C6HOF5 (space group P21/c) | r²SCAN+rVV10 | me*: 0.64 m₀
Hf5Ge3 (space group P63/mcm), W in dilute solid solution | r²SCAN (remark: it replaces Hf) | solution energy E_sol at solute saturation: 0.48 eV | volume change: -7.1 Å³ per solute atom